Simulation summary

r2SCAN meta-GGA gives the (110) Mg4P6Rh7 surface (space group Im-3m) a surface energy of 1.6 J m-2. r2SCAN+U gives Cu2(PO4)(OH) (space group P21/c) a distance to the convex hull of 0.0 meV per atom and a ρ_calc of 4.00 g cm⁻³. When Cu2(PO4)(OH) (libethenite, Pnnm) is measured, the density is 3.97 g/cm³ (single crystal). r2SCAN meta-GGA gives Mg3S4Se2Zn3 (space group P3m1) a minimum optical phonon frequency ω_min at the Γ point (imaginary modes negative) of 34.73 cm⁻¹, an average κL at 300 K of 11.71 W/mK, a phonon thermal conductivity perpendicular to the c-axis at 300 K of 14.52 W/mK and a κl,avg (300 K, no isotope scattering) of 12.25 W/mK. r2SCAN meta-GGA predicts that CrFeTa2 (space group Cmcm) has a magnitude of the Cr quadrupole coupling constant of 15.0 MHz, a frequency of the uppermost Cr NQR line of 7.72 MHz, an EFG tensor eigenvalue Vzz for Fe of 2.47 ×10²¹ V/m² and a (Vxx − Vyy)/Vzz at the Fe site of 0.64. HSE06 hybrid DFT gives a neutral Cu-site vacancy (VCu) in CuO6Pd3 (space group R3) (simulation box of 40 atoms) an electronic density of states near the Fermi level (within about 0.4 eV) of 0.304 states/eV per atom. r2SCAN+rVV10 gives Li3Mg5GeBi3 (space group R3m) a distance to the convex hull of 21 meV per atom, a cohesive energy Ec of 2.60 eV/atom, a ρ_calc of 4.76 g cm⁻³ and a ΔHf (incl. SOC) of -0.442 eV/atom. HSE06 hybrid DFT gives Al3F12K2Li (space group R-3m) a calculated min. direct gap of 9.18 eV and a calculated band gap with SOC of 8.96 eV. r2SCAN+U predicts that Na2MnFe2(PO4)3 (space group C2/c) has a spacing between the uppermost valence band and the next one of like spin of 0.01 eV. r2SCAN+rVV10 gives SrSe (100)/tetragonal BaTiO3 (100) an interfacial work of separation of 0.708 J m-2, a shortest distance across the interface of 2.47 Å and an interfacial dipole of -0.483 eV. r2SCAN meta-GGA predicts that AgCu2O4 (space group I41/a) has an EFG tensor eigenvalue Vzz for Ag of -8.25 ×10²¹ V/m², a (Vxx − Vyy)/Vzz at the Ag site of 0.00, an EFG tensor eigenvalue Vzz for Cu of -5.08 ×10²¹ V/m², a (Vxx − Vyy)/Vzz at the Cu site of 0.23, a magnitude of the Cu quadrupole coupling constant of 27.0 MHz and a frequency of the uppermost Cu NQR line of 13.6 MHz. r2SCAN+U gives CeCu2F8K (space group I422) a formation energy per atom of -2.9 eV/atom. r2SCAN meta-GGA gives Ti3Pd4In (space group Pmma) an EFG tensor eigenvalue Vzz for In of 2.25 ×10²¹ V/m², a (Vxx − Vyy)/Vzz at the In site of 0.68, a magnitude of the In quadrupole coupling constant of 42.1 MHz and a frequency of the uppermost In NQR line of 6.74 MHz.